Computed values

At the r²SCAN+U level, Ba3VO5 in I4/mcm shows a ΔH_f of -2.9 eV per atom.

At the r²SCAN+rVV10 level, CsCu2S2 in Imm2 shows a minimum plasma energy over polarizations of 0.33 eV, an integrated solar absorptance A_sol of an optically flat surface of 75 %, a localized surface plasmon resonance quality factor −ε_1/ε_2 at 633 nm of 0.00 and a reflectance (633 nm) of 15 %.